DFT results

Formula  Symmetry  Functional  Result
Ir3Pt  R-3m  DFT (r2SCAN)  states at Fermi level with spin-orbit coupling 1.04 per eV per atom; cohesive energy with spin-orbit coupling 6.04 eV/atom
Cs2PaU3O12  R-3m  DFT (r2SCAN)  states at Fermi level with spin-orbit coupling 0.51 per eV per atom